AlAu$_{4}$Pd [#38] by DFT (r2SCAN) => DOS(E$_{F}$) (with SOC) 0.36 per eV per atom